DFT results

Task: estimate the PBEsol+DMFT result for HfAuCoZn [F-43m] (remark: not the ground state).
Answer: electronic heat capacity coefficient 24.604 mJ/(mol K²)

Task: estimate the r2SCAN result for WNiPd4 [C2/c].
Answer: ΔE_hull 104 meV/atom, E_coh per atom 4.83 eV/atom, Fermi-level density of states 0.83 per eV per atom, bare electronic specific heat coefficient γ 11.76 mJ/(mol K²), crystal density 13.03 g/cm^3 and spin-orbit-corrected formation energy per atom 0.013 eV/atom

Q: What does r2SCAN give for MgPt₂Zn₆ [C2/m]?
A: The ΔE_hull is 32 meV/atom, the E_coh per atom is 2.86 eV/atom, the Fermi-level density of states is 0.22 per eV per atom, the bare electronic specific heat coefficient γ is 4.59 mJ/(mol K²), the crystal density is 10.4 g/cm^3 and the spin-orbit-corrected formation energy per atom is -0.409 eV/atom.

Task: estimate the r2SCAN+rVV10 result for C4H7ON [P-1].
Answer: vibrational entropy at 50 K 14 J/(mol K), vibrational entropy at 100 K 39 J/(mol K), vibrational entropy at 200 K 81 J/(mol K), vibrational entropy at 298 K 116 J/(mol K), vibrational entropy at 600 K 213 J/(mol K) and vibrational entropy at 1000 K 322 J/(mol K)

Task: estimate the r2SCAN+rVV10 result for Sr₄GeTe₅ [I4].
Answer: heat capacity at 50 K and constant volume 140 J/(mol K), heat capacity at 100 K and constant volume 210 J/(mol K), heat capacity at 200 K and constant volume 239 J/(mol K), heat capacity at 298 K and constant volume 244 J/(mol K), heat capacity at 600 K and constant volume 248 J/(mol K) and heat capacity at 1000 K and constant volume 249 J/(mol K)

Q: What does r2SCAN give for sodium aluminate (NaAlO2) [Pna2₁]?
A: The heat capacity at 50 K and constant volume is 8.4 J/(mol K), the heat capacity at 100 K and constant volume is 28.0 J/(mol K), the heat capacity at 200 K and constant volume is 55.6 J/(mol K), the heat capacity at 298 K and constant volume is 71.6 J/(mol K), the heat capacity at 600 K and constant volume is 90.4 J/(mol K) and the heat capacity at 1000 K and constant volume is 96.0 J/(mol K).
When it is measured, the heat capacity is 73.5 J/(mol K) (298 K).

Task: estimate the r2SCAN result for MnRh₅Pt₆ [Immm].
Answer: ΔE_hull 37 meV/atom, E_coh per atom 5.53 eV/atom, Fermi-level density of states 1.17 per eV per atom, bare electronic specific heat coefficient γ 33.2 mJ/(mol K²), crystal density 16.56 g/cm^3 and spin-orbit-corrected formation energy per atom -0.155 eV/atom

Q: What does PET-OMAD-S (machine-learned potential) give for gallium phosphide (GaP) [Cmc2₁]?
A: The α_V/3 (300 K) is 5.521 10⁻⁶/K, the Grüneisen constant γ at 300 K is 0.712, the constant-pressure heat capacity at 300 K is 44.10 J/(mol K) and the entropy at 298.15 K is 54.82 J/(mol K).
When GaP (F-43m) is measured, the linear thermal expansion coefficient is 4.65 10⁻⁶/K (300 K), the Grüneisen parameter is 0.76 (high-temperature value, thermal expansion) and the standard entropy is 52.33 J/(mol K) (298 K). When GaP (zincblende, F-43m) is measured, the heat capacity is 43.903 J/(mol K) (300 K).

Task: estimate the r2SCAN result for Nb₂Se [C2/m].
Answer: vibrational entropy at 50 K 6.6 J/(mol K), vibrational entropy at 100 K 28.5 J/(mol K), vibrational entropy at 200 K 67.8 J/(mol K), vibrational entropy at 298 K 95.1 J/(mol K), vibrational entropy at 600 K 145.8 J/(mol K) and vibrational entropy at 1000 K 183.6 J/(mol K)

Task: estimate the r2SCAN result for Sc₂FeAlC [P4/mmm].
Answer: ΔE_hull 92 meV/atom, E_coh per atom 5.24 eV/atom, Fermi-level density of states 0.39 per eV per atom, bare electronic specific heat coefficient γ 4.60 mJ/(mol K²) and crystal density 3.95 g/cm^3

Q: What does r2SCAN give for PdPt₄Cu [P4/mmm]?
A: The ΔE_hull is 47 meV/atom, the E_coh per atom is 5.18 eV/atom, the Fermi-level density of states is 1.42 per eV per atom, the bare electronic specific heat coefficient γ is 20.04 mJ/(mol K²), the crystal density is 18 g/cm^3 and the spin-orbit-corrected formation energy per atom is -0.064 eV/atom.

Q: What does r2SCAN give for LaCeNi₂Ge₄ [Amm2]?
A: The ΔE_hull is 1 meV/atom, the E_coh per atom is 4.88 eV/atom, the Fermi-level density of states is 0.57 per eV per atom, the bare electronic specific heat coefficient γ is 10.80 mJ/(mol K²) and the crystal density is 7.51 g/cm^3.

Task: estimate the PBEsol result for PtAs2 [C2/c].
Answer: wavenumber of the lowest-lying optical phonon at the Brillouin zone centre (negative if imaginary) 61.99 1/cm, α_V/3 (300 K) 4.689 10⁻⁶/K, Grüneisen constant γ at 300 K 0.559, constant-pressure heat capacity at 300 K 69.75 J/(mol K) and entropy at 298.15 K 99.42 J/(mol K)

Q: What does r2SCAN+rVV10 give for La6Sb2Te3S [C2/m]?
A: The ΔE_hull is 27 meV/atom, the E_coh per atom is 5.31 eV/atom, the Fermi-level density of states is 0.36 per eV per atom, the bare electronic specific heat coefficient γ is 10.3 mJ/(mol K²), the crystal density is 6.31 g/cm^3 and the spin-orbit-corrected formation energy per atom is -1.842 eV/atom.

Q: What does r2SCAN give for Mg₂Co₂Ga [P4/mbm]?
A: The ΔE_hull is 77 meV/atom, the E_coh per atom is 3.21 eV/atom, the Fermi-level density of states is 0.04 per eV per atom, the bare electronic specific heat coefficient γ is 0.50 mJ/(mol K²) and the crystal density is 5.19 g/cm^3.

Q: What does r2SCAN give for TiNb₃Ga₂ [Cmmm]?
A: The ΔE_hull is 113 meV/atom, the E_coh per atom is 5.25 eV/atom, the Fermi-level density of states is 0.63 per eV per atom, the bare electronic specific heat coefficient γ is 8.94 mJ/(mol K²) and the crystal density is 7.74 g/cm^3.

Q: What does PBEsol+DMFT give for WPtRu [P4/nmm]?
A: The electronic heat capacity coefficient is 4.563 mJ/(mol K²).

Task: estimate the r2SCAN result for Ta6Zn7 [R-3m].
Answer: heat capacity per unit mass at 300 K 0.205 kJ/(kg K) and electronic specific heat C_el 4 J/(mol K)

Task: estimate the r2SCAN result for NbP₄O₁₂ [C2/c].
Answer: vibrational entropy at 50 K 20 J/(mol K), vibrational entropy at 100 K 70 J/(mol K), vibrational entropy at 200 K 173 J/(mol K), vibrational entropy at 298 K 265 J/(mol K), vibrational entropy at 600 K 484 J/(mol K) and vibrational entropy at 1000 K 677 J/(mol K)

Task: estimate the PBEsol+DMFT result for NbVMo₄ [Cmmm].
Answer: electronic heat capacity coefficient 7.746 mJ/(mol K²)

Q: What does r2SCAN, harmonic give for CoSc₃O₆ [R-3]?
A: The upper bound over lower bound of the lowest forbidden phonon frequency range (DFT-r2SCAN, 1 if there is none) is 1, the E_ZPE (r2SCAN) is 73.7 meV/atom and the vibrational entropy S_vib at 298 K (r2SCAN) is 149 J/(mol K).

Q: What does r2SCAN give for SrCa2Ga6 [P6/mmm]?
A: The ΔE_hull is 20 meV/atom, the E_coh per atom is 3.14 eV/atom, the Fermi-level density of states is 0.41 per eV per atom, the bare electronic specific heat coefficient γ is 8.55 mJ/(mol K²) and the crystal density is 4.53 g/cm^3.

Q: What does r2SCAN give for thallium pyrovanadate (Tl4V2O7) [P-3m1]?
A: The vibrational entropy at 50 K is 107 J/(mol K), the vibrational entropy at 100 K is 208 J/(mol K), the vibrational entropy at 200 K is 350 J/(mol K), the vibrational entropy at 298 K is 450 J/(mol K), the vibrational entropy at 600 K is 650 J/(mol K) and the vibrational entropy at 1000 K is 809 J/(mol K).

Q: What does r2SCAN+rVV10 give for RbBiTe2 [R-3m]?
A: The vibrational entropy at 50 K is 46.8 J/(mol K), the vibrational entropy at 100 K is 101.6 J/(mol K), the vibrational entropy at 200 K is 166.4 J/(mol K), the vibrational entropy at 298 K is 205.6 J/(mol K), the vibrational entropy at 600 K is 274.8 J/(mol K) and the vibrational entropy at 1000 K is 325.6 J/(mol K).

Task: estimate the PBEsol+DMFT result for ordered Ta₀.₆Nb₀.₄ [R-3m].
Answer: electronic heat capacity coefficient 2.950 mJ/(mol K²)

Q: What does r2SCAN give for Hg-1212 (Ba2CaCu2HgO6) [P4/mmm]?
A: The vibrational entropy at 50 K is 36 J/(mol K), the vibrational entropy at 100 K is 106 J/(mol K), the vibrational entropy at 200 K is 232 J/(mol K), the vibrational entropy at 298 K is 328 J/(mol K), the vibrational entropy at 600 K is 520 J/(mol K) and the vibrational entropy at 1000 K is 668 J/(mol K).

Task: estimate the r2SCAN result for Fe2IrGa [F-43m].
Answer: ΔE_hull 22 meV/atom, E_coh per atom 5.08 eV/atom, Fermi-level density of states 0.63 per eV per atom, bare electronic specific heat coefficient γ 5.92 mJ/(mol K²), crystal density 11.97 g/cm^3 and spin-orbit-corrected formation energy per atom -0.252 eV/atom

Task: estimate the PBEsol+DMFT result for Mo₂Ge [P-31m].
Answer: electronic heat capacity coefficient 4.269 mJ/(mol K²)

Q: What does r2SCAN+rVV10 give for Ba₂AgSb₂ [C2/m]?
A: The ΔE_hull is 51 meV/atom, the E_coh per atom is 3.64 eV/atom, the Fermi-level density of states is 0.013 per eV per atom, the bare electronic specific heat coefficient γ is 0.15 mJ/(mol K²), the crystal density is 6.01 g/cm^3 and the spin-orbit-corrected formation energy per atom is -0.995 eV/atom.

Task: estimate the r2SCAN result for γ-titanium aluminide (TiAl).
Answer: wavenumber of the lowest-lying optical phonon at the Brillouin zone centre (negative if imaginary) 278.8 1/cm, α_V/3 (300 K) 8.648 10⁻⁶/K, Grüneisen constant γ at 300 K 1.348, constant-pressure heat capacity at 300 K 45.74 J/(mol K) and entropy at 298.15 K 47.14 J/(mol K)
Measurements on TiAl (δ) find a standard entropy of 52.3 J/(mol K) (298 K). Measurements on TiAl (L1_0, P4/mmm) find a linear thermal expansion coefficient of 11 10⁻⁶/K.

Task: estimate the r2SCAN+rVV10 result for Bi₂GeTe₄ [R-3m].
Answer: heat capacity at 50 K and constant volume 109.2 J/(mol K), heat capacity at 100 K and constant volume 152.6 J/(mol K), heat capacity at 200 K and constant volume 168.7 J/(mol K), heat capacity at 298 K and constant volume 172.2 J/(mol K), heat capacity at 600 K and constant volume 173.6 J/(mol K) and heat capacity at 1000 K and constant volume 174.3 J/(mol K)

Task: estimate the r2SCAN result for Ca₂Ni₂RhGe₂ [Pmma].
Answer: ΔE_hull 39 meV/atom, E_coh per atom 4.39 eV/atom, Fermi-level density of states 0.49 per eV per atom, bare electronic specific heat coefficient γ 8.12 mJ/(mol K²) and crystal density 5.74 g/cm^3